r²SCAN gives Ag2AuF3 (space group C2/m) an energy above the convex hull of 78 meV/atom, an E_coh per atom of 2.96 eV atom⁻¹, a DOS at the Fermi level of 0.23 per eV per atom, a bare Sommerfeld coefficient of 3.24 mJ/(mol K²), a ρ of 8.48 g/cm^3 and a heat of formation with spin-orbit effects included of -0.991 eV atom⁻¹.
r²SCAN gives TiNiPd6 (space group P4/mmm) an energy above the convex hull of 42 meV/atom, an E_coh per atom of 4.58 eV atom⁻¹, a DOS at the Fermi level of 0.68 per eV per atom, a bare Sommerfeld coefficient of 12.80 mJ/(mol K²) and a ρ of 10.69 g/cm^3.
r²SCAN predicts that Chevrel-phase TmMo6S8 has an energy above the convex hull of 0.0 meV/atom, a DOS at the Fermi level of 0.37 per eV per atom, a bare Sommerfeld coefficient of 12.9 mJ/(mol K²) and a ρ of 6.16 g/cm^3.
r²SCAN predicts that La10Sn4O3 (space group I4/mmm) has an energy above the convex hull of 23 meV/atom, an E_coh per atom of 5.17 eV atom⁻¹, a DOS at the Fermi level of 0.87 per eV per atom, a bare Sommerfeld coefficient of 34.7 mJ/(mol K²), a ρ of 6.80 g/cm^3 and a heat of formation with spin-orbit effects included of -1.591 eV atom⁻¹.
r²SCAN predicts that LaAu2Ga2 (space group I4/mmm) has an energy above the convex hull of 34 meV/atom, an E_coh per atom of 4.02 eV atom⁻¹, a DOS at the Fermi level of 0.48 per eV per atom, a bare Sommerfeld coefficient of 5.70 mJ/(mol K²), a ρ of 10.69 g/cm^3 and a heat of formation with spin-orbit effects included of -0.743 eV atom⁻¹.
r²SCAN gives ScHf4Al (space group C2/m) an energy above the convex hull of 98 meV/atom, an E_coh per atom of 5.59 eV atom⁻¹, a DOS at the Fermi level of 0.72 per eV per atom, a bare Sommerfeld coefficient of 10.26 mJ/(mol K²), a ρ of 10.24 g/cm^3 and a heat of formation with spin-orbit effects included of -0.086 eV atom⁻¹.
r²SCAN predicts that BaPdH4 (space group Cmcm) has an energy above the convex hull of 44 meV/atom, an E_coh per atom of 3.00 eV atom⁻¹, a DOS at the Fermi level of 0.25 per eV per atom, a bare Sommerfeld coefficient of 3.54 mJ/(mol K²) and a ρ of 5.56 g/cm^3.
r²SCAN gives CaPd2Au10 (space group Fmmm) an energy above the convex hull of 35 meV/atom, an E_coh per atom of 3.65 eV atom⁻¹, a DOS at the Fermi level of 0.29 per eV per atom, a bare Sommerfeld coefficient of 9.0 mJ/(mol K²), a ρ of 15.18 g/cm^3 and a heat of formation with spin-orbit effects included of -0.226 eV atom⁻¹.
r²SCAN gives Mn2NiPt8 (space group C2/m) an energy above the convex hull of 78 meV/atom, an E_coh per atom of 5.47 eV atom⁻¹, a DOS at the Fermi level of 0.80 per eV per atom, a bare Sommerfeld coefficient of 20.7 mJ/(mol K²), a ρ of 17.68 g/cm^3 and a heat of formation with spin-orbit effects included of -0.313 eV atom⁻¹.
r²SCAN+rVV10 gives La2InBi (space group Cmcm) an energy above the convex hull of 43 meV/atom, an E_coh per atom of 4.35 eV atom⁻¹, a DOS at the Fermi level of 0.42 per eV per atom, a bare Sommerfeld coefficient of 3.92 mJ/(mol K²), a ρ of 7.14 g/cm^3 and a heat of formation with spin-orbit effects included of -0.940 eV atom⁻¹.
r²SCAN predicts that HfNb5Mo6 (space group Immm) has an energy above the convex hull of 37 meV/atom, an E_coh per atom of 6.12 eV atom⁻¹, a DOS at the Fermi level of 0.71 per eV per atom, a bare Sommerfeld coefficient of 20.2 mJ/(mol K²), a ρ of 9.99 g/cm^3 and a heat of formation with spin-orbit effects included of -0.099 eV atom⁻¹.
r²SCAN gives CaNiRhAs2 (space group I-4m2) an energy above the convex hull of 76 meV/atom, an E_coh per atom of 4.33 eV atom⁻¹, a DOS at the Fermi level of 0.75 per eV per atom, a bare Sommerfeld coefficient of 8.85 mJ/(mol K²) and a ρ of 6.72 g/cm^3.